[r²SCAN+rVV10] Sn₅Te₆ (space group R-3m): net magnetic moment μ = 0.00 μB/atom
[DFT (PBEsol)] YNi₃Cu₂ (space group P6/mmm), +1.5% biaxial strain in the (0001) plane: density of states within about 0.2 eV of the Fermi energy = 0.718 states/eV per atom, strain energy = 5.112 meV/atom, avg. in-plane stress (+ = tension) = 3.967 GPa
[r²SCAN with spin–orbit coupling] CaCO3 (space group P321), electrons: absolute Seebeck coefficient S(T = 900 K) at doping level N = 1e+18 cm⁻³ = -775 uV/K, absolute Seebeck coefficient S(T = 900 K) at doping level N = 1e+19 cm⁻³ = -577 uV/K, absolute Seebeck coefficient S(T = 900 K) at doping level N = 1e+20 cm⁻³ = -381 uV/K, absolute Seebeck coefficient S(T = 900 K) at doping level N = 1e+21 cm⁻³ = -196 uV/K
[r²SCAN+rVV10] Hg2Ga2IBr (space group Pmc21): Hg 5d electron count per atom (filled states) = 10, band center ε_5d − E_VBM of occupied Hg states = -6.85 eV, Ga 4s electron count per atom (filled states) = 1.9, band center ε_4s − E_VBM of occupied Ga states = -4.66 eV, Ga 4p electron count per atom (filled states) = 1.4, I 5p electron count per atom (filled states) = 5.1
[r2SCAN meta-GGA] ZrMnSb₂ (space group C2/m): Drude plasma frequency = 2.28 eV, Fermi-surface rms average of vF = 3.56 ×10⁵ m/s, ρλ = 36.0 ×10⁻¹⁶ Ω m², smallest intraband plasma frequency = 1.49 eV, largest principal plasma frequency = 3.10 eV, ρ0λ along the best axis = 20.5 ×10⁻¹⁶ Ω m²
[r2SCAN meta-GGA] Y3Sn2Si2 (space group C2/m): Drude plasma frequency = 3.30 eV, Fermi-surface rms average of vF = 4.89 ×10⁵ m/s, ρλ = 23.5 ×10⁻¹⁶ Ω m², smallest intraband plasma frequency = 2.91 eV, largest principal plasma frequency = 3.66 eV, ρ0λ along the best axis = 18.5 ×10⁻¹⁶ Ω m²
[r2SCAN meta-GGA] Pd₃ZnAl₂ (space group P4/mmm): zz component of the Zn electric-field-gradient tensor in its principal axis system = -0.61 ×10²¹ V/m², EFG asymmetry parameter η at the Zn site = 0.00, unsigned quadrupole coupling constant (QCC) of Zn = 1.81 MHz, highest zero-field quadrupole resonance frequency of the Zn nuclei = 0.543 MHz, zz component of the Al electric-field-gradient tensor in its principal axis system = 0.05 ×10²¹ V/m², EFG asymmetry parameter η at the Al site = 0.00
[r2SCAN meta-GGA] monoclinic HfO2 (space group P21/c), Sc on Hf's site next to Sn on Hf's site: metastable E(2−/−) - E_VBM = 4.16 eV, metastable E(3−/2−) - E_VBM = 3.75 eV
[HSE06 hybrid DFT] ScGa₇N₈ (space group Cm), N self-interstitial: no-phonon line energy for electron trapping by the defect in charge state +1 = 1.75 eV, relaxation energy for electron capture in charge state +1 = 0.93 eV, peak photon energy emitted if electron capture by the +1 charge state is radiative = 0.82 eV, emission linewidth at 300 K for electron capture by the +1 charge state = 0.73 eV
[r²SCAN+U+rVV10] C₂H₇FeO₈P (space group P2₁/c): compression modulus = 47 GPa
[HSE06 with spin–orbit coupling] interface of AlSb with Ga₀.₁₂₅In₀.₈₇₅As on InAs(001): conduction band offset ΔEc (positive if lower in AlSb) = -1.353 eV, valence band offset ΔEv (positive if lower in Ga0.125In0.875As) = 0.190 eV, calculated energy gap of AlSb = 1.419 eV, calculated energy gap of Ga0.125In0.875As = 0.256 eV
[r²SCAN+U] (110)-oriented AgCoF₅ surface (space group C2/c), top layer half a plane of F, then F and 2 Ag, from the bulk band edges: surface electron affinity χ = 7.56 eV
[r2SCAN meta-GGA] Y₂Ir₂ZnAl (space group Ibam): compression modulus = 119 GPa
[r2SCAN meta-GGA] ZnTaNbO6 (space group P-31c): ΔE(VB1–VB2) = 0.00 eV
[r²SCAN+SOC] La₅Sn₃Br (space group P6₃/mcm), neutral Sn monovacancy, 36-atom cell, from the pure elements (remark: doubtful: it includes the strain energy of another functional's geometry): energy of formation = 3.29 eV
[DFT (PBEsol)] CsCoO₂ (space group P4/nmm) (remark: not the ground state; doubtful: it relaxed to a cell whose proportions differ from the given one's by over 8%): net magnetic moment μ = 0.98 μB/atom
[r²SCAN+rVV10] Y2Sn2Se5 (space group P-3m1): calculated band gap = 0.68 eV
[r²SCAN+rVV10] glassy Si₀.₄K₀.₂₇Al₀.₂Ge₀.₁₃O₁.₄₉₅ (remark: a learned potential made the glass): mass density = 2.552 g/cc, Young's modulus of elasticity = 49.905 GPa, mean cation coordination number = 4.795, average bond length = 2.157 Å, ΔEf = -2.738 eV atom⁻¹
[r2SCAN meta-GGA] Ca2Rh2GeSi (space group P4mm): Rh–Si nearest-neighbor distance = 2.40 Å, Rh–Ge nearest-neighbor distance = 2.52 Å, Ca–Rh nearest-neighbor distance = 3.04 Å, Ca–Ge nearest-neighbor distance = 3.06 Å
[r²SCAN+U] MgFeGaO₄ (space group Imma): ∂Eg/∂p = -7.1 meV/GPa, calculated V(dE_g/dV) = 1.28 eV, calculated rate of change of the minimum vertical gap with the natural logarithm of volume = 1.28 eV, relative change in magnetic moment per unit volumetric strain, (dM/M)/(dV/V) = 0.02, modulus of hydrostatic compression = 179 GPa
[r2SCAN meta-GGA] Zn₂SiO₅ (space group Imm2): zz component of the Zn electric-field-gradient tensor in its principal axis system = -2.25 ×10²¹ V/m², EFG asymmetry parameter η at the Zn site = 0.60, unsigned quadrupole coupling constant (QCC) of Zn = 6.64 MHz, highest zero-field quadrupole resonance frequency of the Zn nuclei = 1.88 MHz, zz component of the Si electric-field-gradient tensor in its principal axis system = 1.42 ×10²¹ V/m², EFG asymmetry parameter η at the Si site = 0.26
[r²SCAN+rVV10] Pd(111) on PbO(001): interface spacing = 2.36 Å
[r2SCAN meta-GGA] Ba3Sr2In3 (space group Immm): elastic stiffness C44 = 9.0 GPa, elastic stiffness C55 = 18.4 GPa, elastic stiffness C66 = 16.3 GPa
[HSE06 hybrid DFT] MnAl (space group Pm-3m), -1% biaxial strain in the (111) plane (remark: without LO-TO splitting): maximum zone-center phonon frequency (no LO-TO splitting) = 294 cm-1